Computed values

[DFT-r2SCAN] tetragonal La₂Ag₃Al₄Sn intermetallic (space group P4̄m2): principal EFG component V_zz at the La site = 7.22 ×10²¹ V/m², (V_xx − V_yy)/V_zz at the La site = 0.72, abs(C_Q) for La = 36.0 MHz, highest ν_NQR(La) = 7.28 MHz, principal EFG component V_zz at the Sn site = -10.6 ×10²¹ V/m², (V_xx − V_yy)/V_zz at the Sn site = 0.00
[DFT-r2SCAN] tetragonal iron monoaluminide (space group P4/mmm): density ρ = 5.44 g/cm^3, E_compound − E_competing phases = 45 meV atom⁻¹, cohesive energy per atom = 4.33 eV per atom, electronic DOS g(E_F) = 0.50 per eV per atom; vs observed: FeAl (Pm-3m): density = 5.6 g/cm³
[DFT-PBEsol] orthorhombic Zr₂Co₃Si₄ (zirconium cobalt silicide) (space group Cmce), (110) face, 4.8 Å film: electronic DOS in a window of about ±0.2 eV centered on the Fermi energy = 0.879 states/eV per atom
[DFT-HSE06] tetragonal BiAg₂GaS₄ (bismuth silver gallium sulfide) (space group I4̄): theoretical bandgap energy = 2.3 eV
[r²SCAN with spin–orbit coupling] BaNi2In (space group Cmcm): orbital magnetic moment of nickel with spins along the b axis = 0.040 Bohr magnetons, Ni orbital moment for magnetization along the a axis = 0.023 Bohr magnetons
[B1WC] orthorhombic Ge₂SeTe (space group Pmn2₁): theoretical E_g (direct) = 1.135 eV
[DFT-r2SCAN] glassy Cu₀.₇₅Zr₀.₂₅ (remark: a learned potential made the glass; some cells are partly ordered): harmonic specific heat at 500 K = 0.347 J/(g K), harmonic specific heat at 600 K = 0.349 J/(g K)
[DFT-r2SCAN] tetragonal Pt₇InAs₂ (platinum indium arsenide) (space group I4/mmm): avg. Bader charge (Pt) = -0.30 e, avg. Bader charge (In) = 1.18 e, avg. Bader charge (As) = 0.46 e
[anisotropic Eliashberg theory in r²SCAN] orthorhombic ScHf₂Sn intermetallic (space group Cmcm): anisotropic Migdal–Eliashberg critical temperature T_c calculated with r²SCAN = 0.0 K
[DFT-r2SCAN] hexagonal LaNiIn intermetallic (space group P6̄2m): second-order elastic constant C11 = 103 GPa, second-order elastic constant C12 = 52.8 GPa, second-order elastic constant C13 = 71.6 GPa, second-order elastic constant C33 = 97.4 GPa, second-order elastic constant C44 = 41.8 GPa
[r²SCAN with HSE06 band edges] monoclinic Cu₂HgSnSeS₃ (space group Cm), Hg vacancy, in the growth that favours it most: formation energy with the Fermi level at midgap = 1.45 eV
[DFT-r2SCAN] PbCuScS3 (space group Cmcm): hole effective mass along the a axis = 0.57 m_e, hole effective mass along the c axis = 1.7 m_e, m*_h,b = 3.6 m_e
[DFT-r2SCAN] rhombohedral Lu₆IrO₁₂ (lutetium iridium oxide) (space group R3̄): (s11 + s12) at T = 0 K = 3.29 1/TPa, 0 K compliance matrix element S13 = -1.24 1/TPa, 0 K compliance matrix element S33 = 4.61 1/TPa
[DFT-HSE06] monoclinic BaSrTiSe₄ (barium strontium titanium selenide) (space group P2₁/m), neutral Ti vacancy, 28-atom cell, from the pure elements (remark: doubtful: it includes the strain energy of another functional's geometry): ΔE_f = 5.8 eV
[MACE-MPA-0 (machine-learned potential)] orthorhombic MgY₂Rh₂ intermetallic (space group Immm), at 6 GPa: lowest Γ-point phonon frequency excluding acoustic modes (imaginary reported as negative) = 105.4 cm-1
[r²SCAN+rVV10] hexagonal Th₂CAs(101̄2) (space group P6₃/mmc): E_surf = 1.5 J/m²